First-principles data

CdAsP (space group Pna21), temperature: 300 | Boltzmann equation in r²SCAN | mean lattice thermal conductivity in r2SCAN at 300 K 6.15 W/(m K) | lattice thermal conductivity in its worst direction at 300 K by the Boltzmann equation in r2SCAN 5.44 W/(m K) | ratio of the best direction's lattice thermal conductivity to the worst's at 300 K by the Boltzmann equation in r2SCAN 1.20 | mean width of the phonons, as a share of their frequency, at 300 K by the Boltzmann equation in r2SCAN 1.28 % | share of the lattice thermal conductivity that is tunnelling between modes at 300 K by the Boltzmann equation in r2SCAN 0.94 %
Li16BeCl18 (space group C222), temperature: 300 | Boltzmann equation in r²SCAN | mean lattice thermal conductivity in r2SCAN at 300 K 4.9 W/(m K) | mean width of the phonons, as a share of their frequency, at 300 K by the Boltzmann equation in r2SCAN 2.60 % | share of the lattice thermal conductivity that is tunnelling between modes at 300 K by the Boltzmann equation in r2SCAN 12.00 %
chalcopyrite-type BeSiP2, temperature: 300 | Boltzmann equation in r²SCAN | mean lattice thermal conductivity in r2SCAN at 300 K 126.5 W/(m K) | lattice thermal conductivity in its worst direction at 300 K by the Boltzmann equation in r2SCAN 123.90 W/(m K) | ratio of the best direction's lattice thermal conductivity to the worst's at 300 K by the Boltzmann equation in r2SCAN 1.06 | mean width of the phonons, as a share of their frequency, at 300 K by the Boltzmann equation in r2SCAN 0.24 % | share of the lattice thermal conductivity that is tunnelling between modes at 300 K by the Boltzmann equation in r2SCAN 0.39 %